r2SCAN+rVV10 gives C10H8Br2N2Zn (C2/c) a mean electron effective mass of 16.00 electron masses.
r2SCAN gives CuRhSc3 (Cmcm, No. 63) a states at the Fermi level per eV per atom of its element (Sc 3d) of 0.77, a states at the Fermi level per eV per atom of its element (Rh 4d) of 0.26 and a states at the Fermi level per eV per atom of its element (Cu 3d) of 0.14.
r2SCAN predicts that Sc2S3 (C2/m, No. 12) (-2.25% uniaxial strain along [010]) has a static dielectric constant of 18.
r2SCAN+rVV10 predicts that NpBeBa2S5 (Cmc21, No. 36) has an energy above hull of 43 meV/atom, a cohesive energy of 5.16 eV/atom, a density of 4.96 g/cm³ and a formation energy with spin-orbit coupling of -1.975 eV/atom.